optB88-vdW run on CdMg3O4 (P-4m2) finished: unit-cell volume = 107.3 Å³, number of atoms in the cell = 8
GGA-PBEsol run on CuFeBr2I2 (P1) finished: unit-cell volume (6 atoms) = 187.8 Å³, volume per atom = 31.30 Å³
r²SCAN run on Li-Cu-Zn compound Li3Cu2Zn4 (P-3m1) finished: unit-cell volume (Z = 1) = 117.0 Å³
DFT-LDA run on InMgF3 (indium magnesium fluoride) (Pm-3m) finished: unit-cell volume = 63.67 Å³, number of atoms in the cell = 5